1. Pt4Be3 (#229): r2SCAN enthalpy of formation -0.69 eV/atom
2. AgSiBTe4 (#82): r2SCAN+rVV10 net spin moment 0.00 μB/atom